Simulation summary

When BaSnBi₂ [Cmcm] (+3% equibiaxial strain in (100)) is calculated with r2SCAN, the theoretical VBM–CBM gap is 0.00 eV. We ran HISS on Ga₃Al₂N₄P [Cm] (+1% equibiaxial strain in (010)) and found that its theoretical VBM–CBM gap is 1.75 eV. When BaAg₂BiSb [P4/nmm] is calculated with r2SCAN+rVV10, the theoretical VBM–CBM gap is 0.00 eV. When Ca₂Au₃As [Fmmm] is calculated with r2SCAN, the theoretical VBM–CBM gap is 0.00 eV.